{"compound": "In₂GaN₂As", "space_group": "P3m1", "method": "DFT-PBEsol", "cell volume (Z = 1) [Å³]": 105.8, "volume per atom [Å³]": 17.63}
{"compound": "Cs4Ba3Na5", "space_group": "Amm2", "method": "MACE-MPA-0 (machine-learned potential)", "remark": "doubtful: it relaxed to a cell whose proportions differ from the given one's by over 8%", "cell volume (Z = 2) [Å³]": 1650}
{"compound": "In₄TiAlAs₅P", "space_group": "Cm", "method": "PET-OMat-S (machine-learned potential)", "cell volume (24 atoms) [Å³]": 653.8, "volume per atom [Å³]": 27.24}
{"compound": "AlN", "space_group": "Fm-3m", "method": "DFT (r2SCAN)", "cell volume [Å³]": 66.18, "number of atoms in the cell": 8}